Simulation summary

Calculations on Mo₂PtTi (#131) with DFT (PBEsol) yield an average DOS within approximately ±0.2 eV of the Fermi level of 1.254 states/eV per atom, an isotropic shear modulus μ (Hill approximation) of 90.94 GPa, an aggregate Young's modulus Y (VRH) of 243.3 GPa, a single-crystal elastic constant C11 of 462.8 GPa, a single-crystal elastic constant C12 of 157.5 GPa and a single-crystal elastic constant C13 of 143.6 GPa.
With DFT (PBEsol), we obtain for ordered Ga₀.₅Al₀.₅N (#156) a Debye temperature Θ_D from the average sound velocity of 726.3 K.
With PET-OMAD-S (machine-learned potential), we obtain for LuNi₂ Laves phase (#227) (remark: without LO-TO splitting) a highest optical phonon frequency at Γ of 290 cm^-1.
Calculations on HfMoSe₄ (#6) with r²SCAN+rVV10 yield a magnetic moment per atom of 0.00 μB/atom.